{"compound": "GaAl5", "space_group": "Cmmm", "method": "r2SCAN", "absorption of a small sphere in water (400 to 700 nm) [μm²/μm³]": 2.4, "absorption of a small sphere in water (700 to 1350 nm) [μm²/μm³]": 1.0}
{"compound": "BaMg4Ag2", "space_group": "P42/mnm", "method": "r2SCAN", "absorption of a small sphere in water (400 to 700 nm) [μm²/μm³]": 18, "absorption of a small sphere in water (700 to 1350 nm) [μm²/μm³]": 4.2}
{"compound": "Ag-Au-Zn compound Ag2Au9Zn4", "space_group": "P-3m1, trigonal", "method": "r2SCAN", "absorption of a small sphere in water (400 to 700 nm) [μm²/μm³]": 27, "absorption of a small sphere in water (700 to 1350 nm) [μm²/μm³]": 1.9}
{"compound": "HfZr2B6", "space_group": "P6/mmm", "method": "r2SCAN", "absorption of a small sphere in water (400 to 700 nm) [μm²/μm³]": 14, "absorption of a small sphere in water (700 to 1350 nm) [μm²/μm³]": 4.7}
{"compound": "Nb4AuC2As", "space_group": "P-6m2, hexagonal", "method": "r2SCAN", "absorption of a small sphere in water (400 to 700 nm) [μm²/μm³]": 13, "absorption of a small sphere in water (700 to 1350 nm) [μm²/μm³]": 3.9}
{"compound": "magnesium iridium silicide (MgIr3Si7)", "space_group": "R-3c, rhombohedral", "method": "r2SCAN", "absorption of a small sphere in water (400 to 700 nm) [μm²/μm³]": 7.1, "absorption of a small sphere in water (700 to 1350 nm) [μm²/μm³]": 3.8}
{"compound": "Nb12Zn3Al", "space_group": "Pmmm", "method": "r2SCAN", "absorption of a small sphere in water (400 to 700 nm) [μm²/μm³]": 12, "absorption of a small sphere in water (700 to 1350 nm) [μm²/μm³]": 4.1}
{"compound": "Ba2Pt4ZnGa3", "space_group": "P-4m2", "method": "r2SCAN", "absorption of a small sphere in water (400 to 700 nm) [μm²/μm³]": 25, "absorption of a small sphere in water (700 to 1350 nm) [μm²/μm³]": 6.3}